{"formula": "Cu2Si", "sg": "P-62m", "xc": "vdW-DF-cx", "formation enthalpy [eV atom⁻¹]": -0.04}
{"formula": "BaCoCm2S5", "sg": "I4/mcm", "xc": "r2SCAN", "formation enthalpy [eV atom⁻¹]": -1.93}
{"formula": "Sr3Bi2S4Te2", "sg": "R-3m", "xc": "LDA", "remark": "doubtful: it includes the strain energy of another functional's geometry", "formation enthalpy [eV atom⁻¹]": -1.38}
{"formula": "ordered TiS0.2Se1.8", "sg": "P3m1", "xc": "r2SCAN", "remark": "doubtful: it includes the strain energy of another functional's geometry", "formation enthalpy [eV atom⁻¹]": -1.32}
{"formula": "La3FeZn", "sg": "C2/m", "xc": "r2SCAN", "formation enthalpy [eV atom⁻¹]": -0.02}
{"formula": "Cs2MgHgBr6", "sg": "Fm-3m", "xc": "r²SCAN+rVV10", "formation enthalpy [eV atom⁻¹]": -1.51}
{"formula": "YPdAl2", "sg": "Cmcm", "xc": "SCAN+rVV10", "remark": "doubtful: it includes the strain energy of another functional's geometry", "formation enthalpy [eV atom⁻¹]": -0.95}
{"formula": "FeS", "sg": "P63/mmc", "xc": "AM05", "formation enthalpy [eV atom⁻¹]": -0.34, "expt.": "FeS (pyrrhotite-α): formation enthalpy = -100 kJ/mol (298 K)"}
{"formula": "SrLaAgSTe2", "sg": "Cmcm", "xc": "r2SCAN", "formation enthalpy [eV atom⁻¹]": -1.63}
{"formula": "BaInAlSi", "sg": "Pmc21", "xc": "r2SCAN", "formation enthalpy [eV atom⁻¹]": -0.44}
{"formula": "UGe3S6", "sg": "P2_1/m", "xc": "r²SCAN+rVV10", "formation enthalpy [eV atom⁻¹]": -0.71}
{"formula": "LaNiZnN", "sg": "P4/nmm", "xc": "r2SCAN", "formation enthalpy [eV atom⁻¹]": -0.83}
{"formula": "HfSn3S6Se2", "sg": "P3m1", "xc": "SOGGA", "remark": "doubtful: it includes the strain energy of another functional's geometry", "formation enthalpy [eV atom⁻¹]": -0.70}
{"formula": "Rb2Cu2ZrSe4", "sg": "C2/m", "xc": "r²SCAN+rVV10", "formation enthalpy [eV atom⁻¹]": -1.16}
{"formula": "zinc tungstate", "sg": "P2/c", "xc": "r²SCAN+rVV10", "formation enthalpy [eV atom⁻¹]": -2.18, "expt.": "formation enthalpy = -294.6 kcal/mol, or -2.129 eV/atom (sanmartinite, 298 K)"}
{"formula": "CaNiSn", "sg": "P2_1/c", "xc": "r2SCAN", "formation enthalpy [eV atom⁻¹]": -0.48}
{"formula": "Li2SiSe3", "sg": "Imm2", "xc": "LDA", "formation enthalpy [eV atom⁻¹]": -0.87}
{"formula": "CaCdFeF6", "sg": "P4_2nm", "xc": "r²SCAN+U", "formation enthalpy [eV atom⁻¹]": -3.05}
{"formula": "Ag3Ga2", "sg": "C2/m", "xc": "WC", "remark": "doubtful: it includes the strain energy of another functional's geometry", "formation enthalpy [eV atom⁻¹]": 0.09}
{"formula": "Ba2Os3O8", "sg": "C2/m", "xc": "PBEsol", "formation enthalpy [eV atom⁻¹]": -1.53}
{"formula": "Tl2PaTe3", "sg": "C2/m", "xc": "r²SCAN+rVV10", "formation enthalpy [eV atom⁻¹]": -0.73}
{"formula": "LaPd2Cu", "sg": "Pnma", "xc": "r2SCAN", "formation enthalpy [eV atom⁻¹]": -0.64}
{"formula": "CoPd2Al3", "sg": "P-3m1", "xc": "PBEsol", "formation enthalpy [eV atom⁻¹]": -0.74}
{"formula": "WTeSe", "sg": "P6_3/mmc", "case": "random mixed crystal", "xc": "r²SCAN+rVV10", "formation enthalpy [eV atom⁻¹]": -0.33}
{"formula": "filled skutterudite PrFe4Sb12", "xc": "r2SCAN", "formation enthalpy [eV atom⁻¹]": -0.11}
{"formula": "CeSe2Cl2", "sg": "C2/m", "xc": "r²SCAN+rVV10", "formation enthalpy [eV atom⁻¹]": -1.76}
{"formula": "Sc4Te3", "sg": "R-3m", "xc": "LDA", "remark": "doubtful: it includes the strain energy of another functional's geometry", "formation enthalpy [eV atom⁻¹]": -0.94}
{"formula": "RbLiNp2Te4", "sg": "Cmcm", "xc": "r²SCAN+rVV10", "formation enthalpy [eV atom⁻¹]": -1.36}
{"formula": "ScMgPdAg", "sg": "F-43m", "xc": "r2SCAN", "formation enthalpy [eV atom⁻¹]": -0.53}
{"formula": "NiSn2", "sg": "Pnnm", "xc": "PBEsol", "formation enthalpy [eV atom⁻¹]": -0.19}
{"formula": "CoMnO4", "sg": "C2/c", "xc": "r²SCAN+U", "formation enthalpy [eV atom⁻¹]": -1.27}
{"formula": "MnIrBr6", "sg": "R-3", "xc": "PET-OMat-S (machine-learned potential)", "formation enthalpy [eV atom⁻¹]": -0.53}